DFT results

DFT-r2SCAN predicts that Ba$_2$SrB$_{18}$ (space group P4/mmm) has a rigidity modulus of 132 GPa, a Young's modulus E of 307 GPa, a Poisson ratio of 0.16, a mass per unit volume of 4.04 g/cm^3, a bulk modulus B of 151 GPa and a universal elastic anisotropy (A$_U$) of 0.51.
DFT-r2SCAN gives ZrTi$_2$Ni$_2$Pd$_2$As$_4$ (space group Pm) a rigidity modulus of 59.1 GPa, a Young's modulus E of 156 GPa, a Poisson ratio of 0.32, a mass per unit volume of 7.60 g/cm^3, a bulk modulus B of 140 GPa and a universal elastic anisotropy (A$_U$) of 0.17.
r2SCAN+U gives alpha-MnMoO4-type CrVO4 (space group C2/m) a rigidity modulus of 63 GPa and a Young's modulus E of 168 GPa.
DFT-r2SCAN gives Ga$_2$Ge$_2$O$_7$ (space group P2$_1$/c) a rigidity modulus of 56.2 GPa, a Young's modulus E of 146 GPa, a Poisson ratio of 0.29, a mass per unit volume of 5.02 g/cm^3, a bulk modulus B of 112 GPa and a universal elastic anisotropy (A$_U$) of 0.24.
r2SCAN+U gives Ca$_3$ZnCoO$_6$ (space group C2/c) a rigidity modulus of 69.9 GPa, a Young's modulus E of 179 GPa, a Poisson ratio of 0.28, a mass per unit volume of 4.53 g/cm^3, a bulk modulus B of 138 GPa and a universal elastic anisotropy (A$_U$) of 0.40.
DFT-r2SCAN predicts that Ba5Mn5O14 (space group Ama2) has a rigidity modulus of 64 GPa and a Young's modulus E of 161 GPa.
r2SCAN+rVV10 predicts that CdTe (space group P6$_4$22) has a rigidity modulus of 18.5 GPa, a Young's modulus E of 49.2 GPa, a Poisson ratio of 0.33, a mass per unit volume of 6.47 g/cm^3, a bulk modulus B of 47.8 GPa and a universal elastic anisotropy (A$_U$) of 0.07. In experiments on CdTe (F-43m), the shear modulus is 14.2 GPa. In experiments on CdTe (cubic, F-43m), the bulk modulus is 42.4 GPa (298 K). In experiments on CdTe (phase not stated), the density is 5.87 g/cm³ (4 K). In experiments on CdTe (zincblende, F-43m), the Young's modulus is 37 GPa and the Poisson's ratio is 0.41.
r2SCAN+rVV10 predicts that 2H-LiNbS$_2$ (space group P6$_3$/mmc) has a rigidity modulus of 65 GPa and a Young's modulus E of 156 GPa.
r2SCAN+U predicts that FeIn$_2$SbO$_7$ (space group Imma) has a rigidity modulus of 80.4 GPa, a Young's modulus E of 211 GPa, a Poisson ratio of 0.31, a mass per unit volume of 6.74 g/cm^3, a bulk modulus B of 187 GPa and a universal elastic anisotropy (A$_U$) of 0.67.
DFT-r2SCAN predicts that BaGaGe (space group P63/mmc) has a rigidity modulus of 37.2 GPa, a Young's modulus E of 87.9 GPa, a Poisson ratio of 0.18, a mass per unit volume of 5.55 g/cm^3, a bulk modulus B of 45.6 GPa and a universal elastic anisotropy (A$_U$) of 0.09.
DFT-r2SCAN predicts that Mo$_2$RuAl$_4$B$_2$ (space group Cmmm) has a rigidity modulus of 145 GPa and a Young's modulus E of 353 GPa.
DFT-r2SCAN predicts that CsNdO2 (space group P63/mmc) has a rigidity modulus of 36.7 GPa, a Young's modulus E of 95.0 GPa, a Poisson ratio of 0.29, a mass per unit volume of 6.34 g/cm^3, a bulk modulus B of 75.0 GPa and a universal elastic anisotropy (A$_U$) of 1.6. As measured, CsNdO2 (β-RbScO2 type, P-6m2) has a density of 6.28 g/cm³ (powder).
r2SCAN+rVV10 gives CsTb$_2$Ag$_3$Se$_5$ (space group Cmcm) a rigidity modulus of 23 GPa and a Young's modulus E of 61 GPa.
DFT-r2SCAN predicts that SrGa4O7 (space group Pmn21) has a rigidity modulus of 24.8 GPa, a Young's modulus E of 60.8 GPa, a Poisson ratio of 0.23, a mass per unit volume of 4.69 g/cm^3, a bulk modulus B of 36.6 GPa and a universal elastic anisotropy (A$_U$) of 0.39.
r2SCAN+rVV10 predicts that In$_2$Sn$_2$Bi (space group I4/mmm) has a rigidity modulus of 7.7 GPa, a Young's modulus E of 21.9 GPa, a Poisson ratio of 0.42, a mass per unit volume of 8.16 g/cm^3, a bulk modulus B of 46.9 GPa and a universal elastic anisotropy (A$_U$) of 4.2.
DFT-r2SCAN predicts that MnPt4Cu3 (space group I4/mmm) has a rigidity modulus of 74 GPa and a Young's modulus E of 198 GPa.
DFT-r2SCAN predicts that Ba$_5$InGa$_5$ (space group P$\bar{6}$m2) has a rigidity modulus of 17.8 GPa, a Young's modulus E of 43.8 GPa, a Poisson ratio of 0.23, a mass per unit volume of 5.37 g/cm^3, a bulk modulus B of 26.7 GPa and a universal elastic anisotropy (A$_U$) of 0.11.
DFT-r2SCAN predicts that LaMnRhGe2 (space group I-4m2) has a rigidity modulus of 61.0 GPa, a Young's modulus E of 154 GPa, a Poisson ratio of 0.26, a mass per unit volume of 7.75 g/cm^3, a bulk modulus B of 107 GPa and a universal elastic anisotropy (A$_U$) of 0.12.
DFT-r2SCAN gives ZnSe$_2$O$_5$ (space group C2/c) a rigidity modulus of 26.1 GPa, a Young's modulus E of 67.1 GPa, a Poisson ratio of 0.28, a mass per unit volume of 4.70 g/cm^3, a bulk modulus B of 45.4 GPa and a universal elastic anisotropy (A$_U$) of 1.3.
r2SCAN+U gives AgNi(O$_2$)$_2$ (space group P$\bar{1}$) a rigidity modulus of 46.4 GPa, a Young's modulus E of 124 GPa, a Poisson ratio of 0.34, a mass per unit volume of 5.94 g/cm^3, a bulk modulus B of 126 GPa and a universal elastic anisotropy (A$_U$) of 0.65.
DFT-r2SCAN predicts that BaCa2PdO5 (space group Immm) has a rigidity modulus of 72.4 GPa, a Young's modulus E of 182 GPa, a Poisson ratio of 0.26, a mass per unit volume of 5.35 g/cm^3, a bulk modulus B of 125 GPa and a universal elastic anisotropy (A$_U$) of 0.61.
DFT-r2SCAN gives VW$_4$Cr$_3$ (space group P4/mmm) a rigidity modulus of 126 GPa, a Young's modulus E of 330 GPa, a Poisson ratio of 0.31, a mass per unit volume of 14.1 g/cm^3, a bulk modulus B of 289 GPa and a universal elastic anisotropy (A$_U$) of 0.21.
r2SCAN+rVV10 predicts that C$_6$H$_8$AgBrN$_2$ (space group P2$_1$/c) has a rigidity modulus of 5.4 GPa, a Young's modulus E of 14.5 GPa, a Poisson ratio of 0.35, a mass per unit volume of 2.55 g/cm^3, a bulk modulus B of 15.2 GPa and a universal elastic anisotropy (A$_U$) of 1.6.
DFT-r2SCAN gives La$_8$CuSi$_2$ (space group C2/m) a rigidity modulus of 17.1 GPa, a Young's modulus E of 44.4 GPa, a Poisson ratio of 0.30, a mass per unit volume of 6.20 g/cm^3, a bulk modulus B of 34.7 GPa and a universal elastic anisotropy (A$_U$) of 1.1.